Computed values

Compound & Space group & Method & Remark & Result & experimental value \\
\hline
LaTa2Fe3 & P4/mmm & r2SCAN meta-GGA & - & distance to the convex hull 225 meV/atom; cohesion energy 5.49 eV per atom; Fermi-level density of states 0.67 per eV per atom; γ_band 9.48 mJ/(mol K²); volumetric mass density 11.14 g/cc; energy of formation including the spin-orbit interaction 0.143 eV per atom & - \\
Fe3Zn4 & P63/m & r2SCAN meta-GGA & - & distance to the convex hull 43 meV/atom; cohesion energy 2.82 eV per atom; Fermi-level density of states 0.41 per eV per atom; γ_band 6.72 mJ/(mol K²); volumetric mass density 7.85 g/cc & - \\
Y2TaB6 & P6/mmm, #191 & r2SCAN meta-GGA & - & distance to the convex hull 24 meV/atom; cohesion energy 6.64 eV per atom; Fermi-level density of states 0.20 per eV per atom; γ_band 4.23 mJ/(mol K²); volumetric mass density 7.17 g/cc; energy of formation including the spin-orbit interaction -0.708 eV per atom & - \\
Nb4PdIn & Cmmm & r2SCAN meta-GGA & - & distance to the convex hull 0.0 meV/atom; cohesion energy 5.59 eV per atom; Fermi-level density of states 0.60 per eV per atom; γ_band 8.46 mJ/(mol K²); volumetric mass density 9.19 g/cc & - \\
Ce3Pt3Bi4 & I-43d & r2SCAN+rVV10 & - & distance to the convex hull 9 meV/atom; cohesion energy 5.12 eV per atom; Fermi-level density of states 1.01 per eV per atom; γ_band 23.9 mJ/(mol K²); volumetric mass density 12.13 g/cc; energy of formation including the spin-orbit interaction -0.923 eV per atom & Sommerfeld coefficient 9 mJ/(mol K²) (single crystal, small-gap semiconductor, from extrinsic carriers, specific heat) \\
Cs5Au2HCl & Cmcm, #63 & r2SCAN+rVV10 & - & distance to the convex hull 63 meV/atom; cohesion energy 2.36 eV per atom; Fermi-level density of states 0.44 per eV per atom; γ_band 9.27 mJ/(mol K²); volumetric mass density 5.20 g/cc; energy of formation including the spin-orbit interaction -0.653 eV per atom & - \\
La4Ru2Zn3 & C2/m, #12 & r2SCAN meta-GGA & - & distance to the convex hull 80 meV/atom; cohesion energy 3.95 eV per atom; Fermi-level density of states 0.71 per eV per atom; γ_band 15.03 mJ/(mol K²); volumetric mass density 7.10 g/cc & - \\
YRhGe3 & Pmn2_1, #31 & r2SCAN meta-GGA & - & distance to the convex hull 99 meV/atom; cohesion energy 4.86 eV per atom; Fermi-level density of states 0.25 per eV per atom; γ_band 2.90 mJ/(mol K²); volumetric mass density 7.06 g/cc & - \\
AcNiSb & P6_3/mmc, #194 & r2SCAN+rVV10 & - & distance to the convex hull 88 meV/atom; cohesion energy 4.76 eV per atom; Fermi-level density of states 0.33 per eV per atom; γ_band 2.34 mJ/(mol K²); volumetric mass density 8.89 g/cc; energy of formation including the spin-orbit interaction -0.911 eV per atom & - \\
SrLa2YIr & P4/mmm, #123 & r2SCAN meta-GGA & - & distance to the convex hull 85 meV/atom; cohesion energy 4.54 eV per atom; Fermi-level density of states 0.98 per eV per atom; γ_band 11.60 mJ/(mol K²); volumetric mass density 5.79 g/cc; energy of formation including the spin-orbit interaction -0.352 eV per atom & - \\
BaAuAl & P4/nmm & r2SCAN meta-GGA & - & distance to the convex hull 84 meV/atom; cohesion energy 3.63 eV per atom; Fermi-level density of states 0.56 per eV per atom; γ_band 3.96 mJ/(mol K²); volumetric mass density 7.13 g/cc; energy of formation including the spin-orbit interaction -0.644 eV per atom & - \\
TiTaP & Pnma, #62 & r2SCAN meta-GGA & - & distance to the convex hull 1 meV/atom; cohesion energy 6.35 eV per atom; Fermi-level density of states 0.47 per eV per atom; γ_band 3.30 mJ/(mol K²); volumetric mass density 9.35 g/cc; energy of formation including the spin-orbit interaction -1.006 eV per atom & - \\
Na3Ce2CdS6 & C2/m, #12 & r2SCAN meta-GGA & - & distance to the convex hull 12 meV/atom; cohesion energy 4.22 eV per atom; Fermi-level density of states 0.89 per eV per atom; γ_band 25.1 mJ/(mol K²); volumetric mass density 3.89 g/cc & - \\
Ca2LaRu & Cmcm & r2SCAN+rVV10 & - & distance to the convex hull 29 meV/atom; cohesion energy 3.93 eV per atom; Fermi-level density of states 0.68 per eV per atom; γ_band 6.40 mJ/(mol K²); volumetric mass density 4.27 g/cc & - \\
Ti2Ni2Rh2GaAl & P-4m2, #115 & r2SCAN meta-GGA & - & distance to the convex hull 56 meV/atom; cohesion energy 5.26 eV per atom; Fermi-level density of states 0.28 per eV per atom; γ_band 5.28 mJ/(mol K²); volumetric mass density 8.04 g/cc & - \\
SrAgIn2 & R-3m, #166 & r2SCAN meta-GGA & - & distance to the convex hull 90 meV/atom; cohesion energy 2.74 eV per atom; Fermi-level density of states 0.39 per eV per atom; γ_band 3.68 mJ/(mol K²); volumetric mass density 6.17 g/cc & - \\
Mg3Cu8In & R3m, #160 & r2SCAN meta-GGA & - & distance to the convex hull 1 meV/atom; cohesion energy 3.35 eV per atom; Fermi-level density of states 0.40 per eV per atom; γ_band 11.3 mJ/(mol K²); volumetric mass density 6.82 g/cc & - \\
La5N4F & Immm & r2SCAN meta-GGA & - & distance to the convex hull 30 meV/atom; cohesion energy 5.82 eV per atom; Fermi-level density of states 0.25 per eV per atom; γ_band 6.0 mJ/(mol K²); volumetric mass density 6.94 g/cc & - \\
Ba2Nd2Co4O11 & P2/m, #10 & r2SCAN+U & - & distance to the convex hull 17 meV/atom; Fermi-level density of states 0.11 per eV per atom; γ_band 4.8 mJ/(mol K²); volumetric mass density 6.81 g/cc; total magnetic moment μ_tot excluding 4f electrons 0.00 μB per formula unit & - \\
Ta5Nb2Pt & C2/m & r2SCAN meta-GGA & - & distance to the convex hull 68 meV/atom; cohesion energy 7.48 eV per atom; Fermi-level density of states 0.77 per eV per atom; γ_band 14.48 mJ/(mol K²); volumetric mass density 15.23 g/cc; energy of formation including the spin-orbit interaction -0.192 eV per atom & - \\
Ca4InAl & C2/c, #15 & r2SCAN meta-GGA & - & distance to the convex hull 62 meV/atom; cohesion energy 2.68 eV per atom; Fermi-level density of states 0.42 per eV per atom; γ_band 5.88 mJ/(mol K²); volumetric mass density 2.59 g/cc & - \\
PdIr5S8 & F-43m, #216 & r2SCAN meta-GGA & - & distance to the convex hull 92 meV/atom; cohesion energy 4.92 eV per atom; Fermi-level density of states 0.47 per eV per atom; γ_band 15.4 mJ/(mol K²); volumetric mass density 9.12 g/cc; energy of formation including the spin-orbit interaction -0.396 eV per atom & - \\
NdPtGa & Pnma, #62 & r2SCAN meta-GGA & 4f levels left out & distance to the convex hull 0.0 meV/atom; Fermi-level density of states 0.54 per eV per atom; γ_band 3.78 mJ/(mol K²); volumetric mass density 10.92 g/cc; energy of formation including the spin-orbit interaction -1.115 eV per atom & - \\
Ba2AgIn & P4/mmm, #123 & r2SCAN meta-GGA & - & distance to the convex hull 52 meV/atom; cohesion energy 2.71 eV per atom; Fermi-level density of states 0.74 per eV per atom; γ_band 6.96 mJ/(mol K²); volumetric mass density 5.68 g/cc & - \\